Calculated properties

## Ga2CS (#122)
MS2 results
unit cell volume (16 atoms): 259.4 Å³

## BaLaB12 (#225)
r2SCAN meta-GGA results
unit-cell volume: 594.2 Å³
number of formula units Z: 4

## dysprosium monoarsenide (#225)
vdW-DF2 results
unit cell volume: 211.6 Å³
number of formula units Z: 4

## Zn4SSe2Te (R3m)
r2SCAN meta-GGA results
cell volume (hexagonal axes, 24 atoms): 559.7 Å³

## lepidocrocite (iron(III) oxyhydroxide) (#36)
r²SCAN+U results
unit-cell volume: 149.4 Å³
number of atoms in the cell: 16
volume per atom: 9.340 Å³

## NaInCr2O8·2H2O (#12)
r2SCAN meta-GGA results
volume of the unit cell (36 atoms): 408.6 Å³

## wurtzite magnesium telluride
SevenNet-0+D3(BJ) (machine-learned potential) results
unit-cell volume: 132.1 Å³
number of atoms in the cell: 4
volume per atom: 33.02 Å³

## Ge5SSeTe3 (#160)
HSE06 hybrid DFT results
remark: doubtful: two programs disagree under PBEsol
cell volume V (hexagonal axes): 1068 Å³
number of formula units Z: 3

## Al2SSe2 (#44)
PET-OMAD-S (machine-learned potential) results
cell volume (10 atoms): 236.0 Å³

## HfZrRuCo (#216)
HSE06 hybrid DFT results
unit-cell volume: 271.0 Å³
number of formula units Z: 4

## SrPb3Se4 (#65)
SCAN results
unit cell volume: 475.0 Å³
number of atoms in the cell: 16

## Li3Cr2O5 (#2)
r²SCAN+U results
unit cell volume (Z = 2): 169.0 Å³
volume per atom: 8.450 Å³